Simulation summary

Calculations on Ag3PS4 (silver tetrathiophosphate) in Pmn21 with DFT (r2SCAN) (remark: signs depend on the cell's orientation) yield a NLO coefficient d33 of -17.2 pm/V, a NLO coefficient d32 of 9.19 pm/V and a NLO coefficient d31 of 5.71 pm/V.
Calculations on a nitrogen dopant on an oxygen site in Hf3SnO8 in P2 (site 2e at 0.23 0.92 0.33, in the growth that favours it most) with r2SCAN with HSE06 band edges yield a midgap formation energy of 2.79 eV.
With r2SCAN+rVV10, we obtain for Ba6TeS5 in C2/m an elastic stiffness C46 of 11.6 GPa.
Calculations on the 121Sb Mössbauer spectrum of Sb in Cmce with r2SCAN+rVV10 yield a Sb isomer shift relative to InSb of -2.52 mm/s, a nuclear quadrupole coupling constant of antimony of 5.89 mm/s, a principal EFG component Vzz at the Sb site of -13.4 ×10²¹ V/m² and a quadrupole asymmetry parameter for antimony of 0.00.
With r2SCAN+rVV10, we obtain for B59H27N14 glass (mass density 2.428 g cm⁻³) (remark: a learned potential made the glass; the glass is under strong stress; the alloy has partly unmixed) an isochoric specific heat capacity from harmonic phonons at 500 K of 1.73 J/g·K and an isochoric specific heat capacity from harmonic phonons at 600 K of 1.95 J/g·K.
With r2SCAN+rVV10, we obtain for In(101) on MgWO4(−111) (wolframite structure) a separation between the metal and substrate slabs of 2.05 Å.
With DFT (r2SCAN), we obtain for La3Pt4Zn4 in Immm a CIELAB lightness L* of 77, an a* of 2, a CIE b* of 8 and a C* of 8.
With r2SCAN+rVV10, we obtain for an AlGaN2 (010) [Pmc21] [wurtzite (10-10)]/ZnO (10-10) [P63mc] stack an ideal work of separation (W_sep) of 3.26 J/m^2, a minimum atom–atom distance between film and substrate of 1.92 Å and an interfacial dipole shift of 0.0838 eV.
Calculations on Ca3Pd7As4 in C2/m with DFT (r2SCAN) yield a density of 7.65 g cm⁻³, an energy relative to the most stable decomposition products of 2 meV atom⁻¹, a cohesive energy (E_coh) of 4.14 eV/atom and a total DOS at the Fermi energy of 0.45 per eV per atom.
With DFT (r2SCAN), we obtain for CaZn5Ga2 in Immm a Ca 3d contribution to N(EF) in states per eV per Ca atom of 0.26, a Zn 3d contribution to N(EF) in states per eV per Zn atom of 0.008, a Ga 4s contribution to N(EF) in states per eV per Ga atom of 0.034 and a Ga 4p contribution to N(EF) in states per eV per Ga atom of 0.36.
With DFT (PBEsol), we obtain for Sc8GaB18 in C2/c (middle pair) a density of electronic states g(E) within roughly 0.4 eV on either side of the Fermi level of 0.268 states/eV per atom and a pair interaction energy E_int (negative values indicate attraction) of 0.040 eV.
With r2SCAN+U, we obtain for V4O7F5 in P1 an elastic stiffness C11 of 75.0 GPa, an elastic stiffness C12 of 8.1 GPa, an elastic stiffness C13 of -15.4 GPa, an elastic stiffness C22 of 118 GPa, an elastic stiffness C23 of 23.5 GPa and an elastic stiffness C33 of 73.5 GPa.
Calculations on a germanium vacancy in Y4GeO8 in Pnma with r2SCAN with HSE06 band edges yield a (3-/2-) triple acceptor level above the valence band of 2.34 eV, a (3-/2-) triple acceptor level below the conduction band of 2.66 eV, a (4-/3-) transition level above the valence band of 2.37 eV and a (4-/3-) transition level below the conduction band of 2.63 eV.
With DFT (r2SCAN), we obtain for Cs2UAs2O9 in Pmmn a heat of formation of -2.19 eV/atom.
Calculations on Ca3SbBO3 in P63/mmc with r2SCAN+rVV10 yield a theoretical minimum direct band gap of 2.80 eV.
Calculations on Na2RhH5 in Pnma with DFT (r2SCAN) yield an electron effective mass along [010] of 0.40 mₑ, an effective mass of electrons along the crystallographic a axis of 1.1 mₑ and an electron mass parallel to the c-axis of 4.1 mₑ.